Calculated properties

Crystal  Symmetry  Method  Remark  Result
HgPbPdPt  Cmcm, no. 63  r2SCAN  -  unit-cell volume (Z = 4) 313.3 Å³; volume per atom 19.58 Å³
Mn4NaO12V3  Im-3, no. 204  PBE+U  -  unit-cell volume (Z = 2) 419.2 Å³; volume per atom 10.48 Å³
CsNa3S4Ti  P-43m, no. 215  r2SCANh  -  unit-cell volume 303.7 Å³; number of atoms in the cell 9
FPSnZn  P4/mmm, no. 123  r2SCAN  -  unit-cell volume (Z = 1) 75.34 Å³; volume per atom 18.83 Å³
hexagonal diamond Si  -  PBEsol  -  unit-cell volume 80.20 Å³; number of atoms in the cell 4
Ag2KNbS4  I-42m, no. 121  PBE  -  unit-cell volume 415.8 Å³; number of formula units Z 2
B2NP  P-6m2, no. 187  vdW-DF2  -  unit-cell volume 55.80 Å³; number of formula units Z 1
Hf5Sc  P-62m, no. 189  r2SCAN  -  unit-cell volume (Z = 1) 135.2 Å³; volume per atom 22.53 Å³
K24AgBi7Cl48  P-1  HSEsol  -  unit-cell volume (80 atoms) 2489 Å³
BaNaO6ReTa  F-43m, no. 216  HSE06  -  unit-cell volume (Z = 4) 508.4 Å³; volume per atom 12.71 Å³
zinc-blende CdTe  F-43m  CHGNet 0.3.0 (machine-learned potential)  -  unit-cell volume (8 atoms) 292.1 Å³
ordered In0.5Ga0.5S  P-6m2, no. 187  r2SCAN+rVV10  -  unit-cell volume (8 atoms) 190.6 Å³
FeNiPdPt  Pmmm, no. 47  PBEsol  -  unit-cell volume (4 atoms) 52.46 Å³
Hf3Nb3Sn2  R-3  MACE-MPA-0 (machine-learned potential)  -  unit-cell volume (hexagonal axes) 964.9 Å³; number of formula units Z 6
Hg3SeTe2  Pmm2, no. 25  Stillinger-Weber (force field)  -  unit-cell volume (Z = 2) 381.2 Å³
Bi2ClLaO4  P4/mmm, no. 123  PBE+U  -  unit-cell volume (8 atoms) 147.1 Å³
Ni2SiP  Pmn21  PBEsol  -  unit-cell volume 94.48 Å³; number of formula units Z 2
Ag2GeO3  P2_12_12_1, no. 19  r2SCAN  -  unit-cell volume 343.7 Å³; number of formula units Z 4
Cu2O12Ti5  P2/c, no. 13  r2SCAN+U+rVV10  -  unit-cell volume 421.8 Å³; number of formula units Z 2
FeNiSi2  R3  PBE  -  unit-cell volume (hexagonal axes) 534.7 Å³; number of formula units Z 12
CaHfO  P3m1, no. 156  r2SCAN  -  unit-cell volume (Z = 26) 1305 Å³
Cd6S3Se2Te  P1, no. 1  PET-MAD-S 1.6 (machine-learned potential)  -  unit-cell volume (Z = 1) 335.7 Å³; volume per atom 27.97 Å³
hexagonal LiO  P63/mmc  PBEsol+D3(BJ)  -  unit-cell volume (8 atoms) 63.57 Å³
AuNi7  Fm-3m, no. 225  optB88-vdW  -  unit-cell volume (32 atoms) 377.5 Å³
β-cristobalite O2Si  Fd-3m, no. 227  r2SCAN  -  unit-cell volume 405.7 Å³; number of atoms in the cell 24
Cs4Pb3GeBr12  Im-3m  MACE-MPA-0 (machine-learned potential)  -  unit-cell volume 1662 Å³; number of formula units Z 2
LaY3Hf3  Amm2  r2SCAN  -  unit-cell volume 790.8 Å³; number of atoms in the cell 28
BaNb2O6  Pbam, no. 55  HSE06  -  unit-cell volume (18 atoms) 248.7 Å³; volume per atom 13.82 Å³
B7Ru5  P-6m2, no. 187  r2SCAN  -  unit-cell volume 113.6 Å³; number of atoms in the cell 12
Ag2AuNi  R3m, no. 160  HSEsol  doubtful  unit-cell volume (hexagonal axes) 187.2 Å³; number of atoms in the cell 12; volume per atom 15.60 Å³
Al3Cu3NbTa  P4mm, no. 99  HSE06  -  unit-cell volume 118.3 Å³; number of atoms in the cell 8; volume per atom 14.79 Å³
Ba2Na3P3Sr  Amm2, no. 38  MACE-MPA-0 (machine-learned potential)  -  unit-cell volume 496.9 Å³; number of atoms in the cell 18; volume per atom 27.61 Å³